First-principles data

DFT-PBE run on LiCaAlAs₂ in Pmmm finished: cell volume (5 atoms) = 134.6 Å³
DFT-r2SCAN run on silver gallium sulfide in P3m1 finished: cell volume (Z = 1) = 75.53 Å³
vdW-DF-C09 run on Cd₃Sn₅S₈ in Fmm2 finished: cell volume = 1505 Å³, number of atoms in the cell = 64, volume per atom = 23.52 Å³
r²SCAN+rVV10 run on C16H14BrCuN2O in P-1 finished: cell volume = 703.5 Å³, number of atoms in the cell = 70, volume per atom = 10.05 Å³
DFT-r2SCAN run on TiSi₃O₈ in P3₂21 finished: cell volume (36 atoms) = 501.1 Å³
DFT-PBE run on ZrVW in Imma finished: cell volume (Z = 4) = 211.5 Å³
PET-MAD-S 1.6 (machine-learned potential) run on Ag₂ClBr in R3̄m finished: cell volume (hexagonal axes) = 273.7 Å³, number of formula units Z = 3
DFT-PBEsol run on B2 MnNi in Pm-3m (remark: doubtful: the cell's symmetry or starting geometry may have kept it from a lower structure) finished: cell volume = 22.98 Å³, number of formula units Z = 1
PET-MAD-S 1.6 (machine-learned potential) run on CaGa₂ in P6/mmm (remark: doubtful: it relaxed to a cell whose proportions differ from the given one's by over 8%) finished: cell volume = 68.14 Å³, number of atoms in the cell = 3, volume per atom = 22.71 Å³
DFT-r2SCAN run on SrTaPt in P4/nmm finished: cell volume = 153.8 Å³, number of formula units Z = 2, volume per atom = 25.63 Å³
DFT-PBEsol run on Ca4As2ClI in R-3m finished: cell volume (hexagonal axes) = 665.3 Å³, number of atoms in the cell = 24
MACE-MPA-0+D3(BJ) (machine-learned potential) run on Hf₂GeSiO₈ in I4̄ finished: cell volume = 242.3 Å³, number of formula units Z = 2
DFT-r2SCAN run on Nb2TiAu2 in I4/mmm finished: cell volume (10 atoms) = 174.1 Å³, volume per atom = 17.41 Å³
DFT-PBE run on KBiHf₂O₆ in P4/mmm finished: cell volume = 141.8 Å³, number of atoms in the cell = 10
PBE+U run on Mg₂CoB₂O₆ in Pnnm finished: cell volume (Z = 2) = 211.4 Å³
DFT-PBE run on BaSrHf₂O₆ in P4/mmm finished: cell volume = 146.0 Å³, number of formula units Z = 1
GFN1-xTB (tight binding) run on cobalt monosilicide in F4̄3m finished: cell volume (8 atoms) = 139.3 Å³
GFN1-xTB (tight binding) run on InGa₃AlP₅ in Cm finished: cell volume = 454.8 Å³, number of formula units Z = 2
DFT-r2SCAN run on LiSbSe₂ in R3̄m finished: cell volume (hexagonal axes) = 277.0 Å³, number of formula units Z = 3
DFT-PBEsol run on GeSb2Se2Te2 in R3m finished: cell volume (hexagonal axes) = 554.8 Å³, number of formula units Z = 3
optB88-vdW run on β-cobalt finished: cell volume = 43.01 Å³, number of atoms in the cell = 4
DFT-r2SCAN run on SrLa2Sn2 in P4/mbm finished: cell volume (10 atoms) = 343.8 Å³
r²SCAN+rVV10 run on antimony pentaselenide in Cc finished: cell volume (Z = 4) = 897.1 Å³
DFT-PBEsol run on WSiO₄ in F4̄3m finished: cell volume = 533.5 Å³, number of atoms in the cell = 24
DFT-HSE06 run on InLaSe3 in P21/m finished: cell volume (10 atoms) = 299.1 Å³
DFT-PBE run on WRh in P4/mmm finished: cell volume = 29.86 Å³, number of formula units Z = 1
DFT-r2SCAN run on Os₂TaAl in P4/mmm finished: cell volume = 177.6 Å³, number of formula units Z = 3
DFT-HSE06 run on SrPtGe₃ in Fmm2 finished: cell volume = 410.9 Å³, number of formula units Z = 4
SevenNet-0+D3(BJ) (machine-learned potential) run on SnSiCO₆ in P2 finished: cell volume (9 atoms) = 121.1 Å³
revPBE run on SnGeTe2 in R-3m finished: cell volume (hexagonal axes) = 365.0 Å³, number of formula units Z = 3
PET-OMAD-S (machine-learned potential) run on Hf3TiO8 in P-4m2 finished: cell volume (12 atoms) = 126.9 Å³, volume per atom = 10.58 Å³
SevenNet-l3i5 (machine-learned potential) run on Zr₃Co₃GeSi₂ in P6̄ finished: cell volume (9 atoms) = 135.5 Å³